Calculated properties

| compound | space group | functional | hole conductivity effective mass (directional harmonic mean) [mₑ] |
|---|---|---|---|
| ZnHg2CdS4 | P3m1 | r2SCAN+rVV10 | 0.210 |